Simulation summary

Q: What does r²SCAN+rVV10 give for Sb4SiTe7 (P-3m1, trigonal)?
A: The energy of formation is -0.07 eV per atom.

Task: estimate the DFT (r2SCAN) result for Ti4In3B2 (P4/mmm).
Answer: energy of formation -0.17 eV per atom

Task: estimate the DFT (r2SCAN) result for TiCoBi (F-43m, cubic).
Answer: energy of formation -0.27 eV per atom

Task: estimate the r²SCAN+rVV10 result for orthorhombic La2CuO4.
Answer: energy of formation -2.91 eV per atom